According to DFT (r2SCAN), tetragonal Fe3Co2 [I4/mmm] has a conventional cell volume of 115.1 Å³ and a number of formula units Z of 2.
According to DFT (PBEsol), monoclinic Sr6In2GaSi3 [C2] has a conventional cell volume (24 atoms) of 722.6 Å³.
According to DFT (PBEsol), tetragonal YMn2B2 [I4/mmm] has a volume of the unit cell of 115.4 Å³, a number of atoms in the cell of 10 and a volume per atom of 11.54 Å³.
According to DFT (PBEsol), orthorhombic YbFeIn2 [Cmcm] has a unit-cell volume of 330.4 Å³, a number of atoms in the cell of 16 and a volume per atom of 20.65 Å³.
At the hybrid DFT (HSE06) level, tetragonal TiIn4N5 [I-4m2] shows a unit cell volume of 295.8 Å³, a number of formula units Z of 2 and a volume per atom of 14.79 Å³.
At the DFT (r2SCAN) level, tetragonal Ca3W2N6 [I4/mmm] shows a volume of the unit cell of 299.1 Å³ and a number of formula units Z of 2.
At the DFT (PBEsol) level, rhombohedral Al5Bi2As2Sb [R3m] shows a conventional cell volume (hexagonal axes, 30 atoms) of 827.1 Å³.
According to MACE-MPA-0 (machine-learned potential), tetragonal NiRu [P4/mmm] has a cell volume V of 24.92 Å³ and a number of formula units Z of 1.